Computed values

Crystal & Symmetry & System & Theory & Remark & Result \\
\hline
ReO3-type molybdenum trioxide & Pm-3m & - & r2SCAN & - & electrons per atom (filled shells, Mo 4d) 3.3; band centre from the valence band top (filled shells, Mo 4d) -4.59 eV; electrons per atom (filled shells, O 2p) 4.7; band centre from the valence band top (filled shells, O 2p) -2.78 eV \\
CdBe3STe3 & R3m & - & PBEsol & - & elastic constant C13 38.25 GPa; elastic constant C33 113.8 GPa; elastic constant C44 27.79 GPa; Poisson's ratio (Hill average) 0.281; longitudinal speed of sound in a polycrystal 4.442 km/s; transverse speed of sound in a polycrystal 2.451 km/s \\
cubic Cs2OsCl6 (caesium hexachloroosmate) & Fm-3m & - & r2SCAN+rVV10 & - & quadrupole coupling size (Cl) 34.5 MHz; highest NQR line (Cl) 17.4 MHz \\
Na2Cu(OH)4 & Pna21 & - & r2SCAN shifted to the HSE06 gap & - & onset of direct absorption at 1 per μm 4.41 eV; theoretical onset above band gap 0.29 eV; onset of direct absorption at 10 per μm 4.43 eV; direct absorption at 589 nm 0.00 per μm; efficiency of an ideal solar cell 0.5 μm thick by direct absorption 0.0 % \\
amorphous indium-arsenic-sulfur (18 at.% In, 44 at.% As and 38 at.% S) & - & - & r2SCAN+rVV10 & a learned potential made the glass & density 4.379 g/cm³; Young's modulus 32.283 GPa; mean coordination 3.233; mean bond length 2.509 Å; formation energy -0.222 eV/atom \\
monoclinic CF12O2Te2 & C2/m & - & r2SCAN+rVV10 & - & net magnetic moment 0.00 μB/atom \\
tetragonal In3Ni12W & P4/mmm & - & r2SCAN & - & magnetisation 0.067 T; spin polarisation at Fermi level -55 % \\
tetragonal DyNi2Si2 & I4/mmm & (100) slab, 3.9 Å film & r2SCAN & doubtful: the cell isn't fully relaxed & density of states within about 0.2 eV of the Fermi level 1.174 states/eV per atom; spin polarisation near the Fermi level -41.76 %; largest spin moment on one atom 4.679 μB \\
tetragonal N2PaSbU & I4mm & 121Sb Mössbauer parameters & r2SCAN & - & isomer shift against InSb (Sb) 0.81 mm/s; quadrupole coupling (Sb) 2.33 mm/s; field gradient Vzz (Sb) -5.31 ×10²¹ V/m²; field gradient's asymmetry (Sb) 0.12 \\
WAg7 & I4/mmm & - & PET-OMat-S (machine-learned potential) & - & elastic constant C44 52.96 GPa; Poisson's ratio (Hill average) 0.360; longitudinal speed of sound in a polycrystal 3.632 km/s; transverse speed of sound in a polycrystal 1.697 km/s; elastic Debye temperature 218.9 K \\
rhombohedral N3ScW & R3c & self-localized hole & r2SCAN & no self-trapped carrier was found & trapping energy 0.00 eV \\
monoclinic Cl5CsLiPu & C2/c & - & r2SCAN+rVV10 & - & formation energy -2.34 eV/atom \\
trigonal CuLi14MnO9 & P3 & +3% biaxial strain in the (0001) plane, other dimensions held & PBEsol+DMFT & - & largest lasting moment of a d shell in the paramagnet 4.731 μB; largest instantaneous moment of a d shell 4.757 μB \\
YbMnSi2O7 & C2 & - & r2SCAN+U & - & field gradient Vzz (Mn) 5.98 ×10²¹ V/m²; field gradient's asymmetry (Mn) 0.03; quadrupole coupling size (Mn) 47.7 MHz; highest NQR line (Mn) 14.3 MHz; field gradient Vzz (Si) 2.60 ×10²¹ V/m²; field gradient's asymmetry (Si) 0.79 \\
Sr6Bi2Al12O27 & R3 & - & r2SCAN & - & volume 13.9 Å³/atom \\
LaTaN2 & Pnma & - & r2SCAN & - & elastic constant (C44) 124 GPa; elastic constant (C55) 132 GPa; elastic constant (C66) 123 GPa \\
tetragonal AuGa8Y2 & P4/mmm & - & r2SCAN & - & mean Bader basin volume (Y) 15.3 Å³; mean Bader basin volume (Au) 23.4 Å³; mean Bader basin volume (Ga) 19.6 Å³ \\
triclinic FeMg4O5 & P-1 & - & r2SCAN+U and HSE06 & - & electronic permittivity 3.29; ionic permittivity 7.56; refractive index 1.81; birefringence 0.014; reflectance below the gap 0.084; electronic polarisability 9.81 Å³ per formula unit \\
Hf5Ru4Pd & P4/mmm & - & r2SCAN & - & field gradient Vzz (Pd) -3.01 ×10²¹ V/m²; field gradient's asymmetry (Pd) 0.00; quadrupole coupling size (Pd) 48.0 MHz; highest NQR line (Pd) 14.4 MHz \\
orthorhombic LiSH (lithium hydrosulfide) & Pmc21 & - & r2SCAN & - & distance to the next valence band 0.35 eV \\
monoclinic Ag2O7P2 & C2/m & (001) slab, terminated by a half-occupied layer of Ag over 2 O, from the bulk band edges & r2SCAN & - & surface electron affinity 6.49 eV \\
rhombohedral AlF3(10-14) on top of tetragonal TiAl(101) & - & - & r2SCAN+rVV10 & this method missed its lab check & electronic permittivity of the film along the normal 1.98 \\
Si(PO4)(OH) & C2/c & electrons & HSE06 with spin–orbit coupling & - & Seebeck coefficient at 600 K (doping 1e+18 per cm³) -489 μV/K; Seebeck coefficient at 600 K (doping 1e+19 per cm³) -294 μV/K; Seebeck coefficient at 600 K (doping 1e+20 per cm³) -121 μV/K \\
orthorhombic CaSn2Te4 & Cmcm & - & r2SCAN+rVV10 & - & sunlight absorbed by an opaque piece 50 %; daylight through a 10 nm film 25 %; width of hyperbolic range 0.00 eV; mean interband ε2 from 800 to 2500 nm 27 \\